Simulation summary

| formula | symmetry | case | functional | remark | result |
|---|---|---|---|---|---|
| CaMg2Bi2 | P-3m1 | +1.5% uniaxial strain along [0001] | r²SCAN+D3(BJ) | doubtful | m$_e$* 0.29 m_0 |
| Tl$_3$Ag$_2$Te$_6$ | #139 | - | r²SCAN+rVV10 | - | planar-surface α$_s$ 43 %; localised surface plasmon Q factor (−ε$_1$/ε$_2$) for 633 nm light 0.00; optical reflectivity at a wavelength of 633 nm 57 %; light transmittance τ$_v$ of a layer of thickness 10 nm under daylight illumination 70 %; polarization contrast in reflectance at 633 nm 44 points |